Calculated properties

crystal	method	remark	result
P-31m Ta2N(0001) on P41212 TeO2(100)	r²SCAN+rVV10	this method failed a lab check: work of separation	work of separation (WoS) 5.49 J/m²
PbFCl-type NdSF(001) on a trigonal CaI2(0001) substrate	r²SCAN+rVV10	-	work of separation (WoS) 0.230 J/m²; shortest nearest-neighbour distance across the interface 3.81 angstrom; dipole-induced potential shift at the interface 0.422 eV
monoclinic Nb2O5(100) on a cubic AlSb(110) substrate	r²SCAN+rVV10	-	work of separation (WoS) 0.87 J/m²; shortest nearest-neighbour distance across the interface 1.79 angstrom; dipole-induced potential shift at the interface 0.21 eV
rhombohedral IrF3(10-11) on a cubic Ca3BiN(100) substrate	r²SCAN+rVV10	-	work of separation (WoS) 3.50 J/m²; shortest nearest-neighbour distance across the interface 2.24 angstrom; dipole-induced potential shift at the interface 3.49 eV
F-43m BP(111)B on F-43m SiC(111)A, fit 4	r²SCAN+rVV10	-	work of separation (WoS) 6.22 J/m²; shortest nearest-neighbour distance across the interface 1.76 angstrom; dipole-induced potential shift at the interface 1.37 eV
Ca(111) on V2C(110) (ζ-Fe2N structure)	r²SCAN+rVV10	-	interfacial cleavage energy 2.17 J/m²; work of adhesion (limited to the metal's work of cohesion) 1.12 J/m²; contact angle 0 °; equilibrium interface separation deq 1.92 angstrom
P-3m1 HfSe2(0001) on F-43m BP(111)B	r²SCAN+rVV10	-	work of separation (WoS) 0.36 J/m²; shortest nearest-neighbour distance across the interface 2.16 angstrom; dipole-induced potential shift at the interface -0.17 eV
high-temperature BaGeO3(001) on a tetragonal InGaAs2(001) [zincblende (100)] substrate	r²SCAN+rVV10	-	work of separation (WoS) 0.764 J/m²; shortest nearest-neighbour distance across the interface 1.93 angstrom; dipole-induced potential shift at the interface -1.99 eV